{"compound": "yttrium indium aluminum nitride (Y2InAlN4)", "space_group": "C2/m, No. 12", "method": "PBEsol", "volume per atom [A^3/atom]": 12.3}
{"compound": "rubidium bismuth magnesium telluride (RbBiMgTe3)", "space_group": "P21/m, No. 11", "method": "HSE06", "calculated bandgap energy [eV]": 1.94}
{"compound": "cubic In2O3", "system": "Mo at the In position neighboring Ga at the In position", "method": "HSE06", "remark": "shallow levels aren't counted", "highest thermodynamically stable charge state [e]": 3, "lowest charge at which the defect is stable [e]": 1}
{"compound": "gold titanium nitride (AuTi5N4)", "space_group": "R-3m, No. 166", "method": "r2SCAN", "volume per atom [A^3/atom]": 11.0}
{"compound": "GaO", "space_group": "Pnnm", "system": "(210) surface", "method": "r2SCAN", "surface formation energy [J m⁻²]": 1.10}
{"compound": "NbZrW intermetallic", "space_group": "Imma, No. 74", "method": "PBEsol", "lowest Γ-point phonon frequency excluding acoustic modes (imaginary reported as negative) [1/cm]": 59.44, "e-ph coupling constant": 0.446, "electron mean free path at room temperature [nm]": 3.901}
{"compound": "nickel cadmium fluoride (NiCdF6)", "space_group": "R-3, No. 148", "system": "-1% uniaxial strain along [0001]", "method": "HSE06+BSE", "first bright exciton energy E_X [eV]": 3.000}
{"compound": "silver bismuth fluoride (Ag4BiF10)", "space_group": "I4/m, No. 87", "method": "r2SCAN", "Ag 4d contribution to N(E_F) in states per eV per Ag atom": 0.54, "Bi 6s contribution to N(E_F) in states per eV per Bi atom": 0.015, "Bi 6p contribution to N(E_F) in states per eV per Bi atom": 0.011, "F 2p contribution to N(E_F) in states per eV per F atom": 0.11}
{"compound": "MgSiO3 orthopyroxene", "method": "r2SCAN", "Mg phonon band center [1/cm]": 326, "Si phonon band center [1/cm]": 592, "O phonon band center [1/cm]": 526}
{"compound": "strontium hafnium oxide (Sr2HfO4)", "space_group": "P42/ncm, No. 138", "system": "at 300 K", "method": "r2SCAN", "frequency at which the normalised accumulated lattice thermal conductivity for 100 nm crystallites reaches 50% [1/cm]": 73, "frequency at which the normalised accumulated lattice thermal conductivity for 100 nm crystallites reaches 90% [1/cm]": 337}
{"compound": "KMoSbO6", "space_group": "Ima2, No. 46", "method": "HSE06", "calculated bandgap energy [eV]": 3.92}
{"compound": "barium plutonium oxide (Ba5Pu2O12)", "space_group": "P-1, No. 2", "method": "r2SCAN", "magnitude of the spin contribution to the plutonium magnetic moment in the presence of SOC [μ_B]": 1.07}
{"compound": "PrSn2", "space_group": "Cmmm", "method": "r2SCAN", "imaginary part of the interband dielectric function at 3 eV": 15, "imaginary part of the interband dielectric function at 5 eV": 8.6}
{"compound": "BaNbRhAs2", "space_group": "I-4m2", "method": "PBEsol", "remark": "doubtful", "ρ(300 K) [micro-ohm cm]": 126.2}
{"compound": "glassy Si0.573N0.427:H (11 at.% H, ρ = 2.671 g/cm³)", "method": "r2SCAN with HSE06's shift", "remark": "a learned potential made the glass; this method failed a lab check: refractive index", "n (λ = 633 nm)": 2.648}
{"compound": "Ag2Rh5 intermetallic", "space_group": "I4/mmm, No. 139", "method": "optB88-vdW", "mean density of states in a window of roughly ±0.2 eV centred on E_F [states/eV per atom]": 1.185}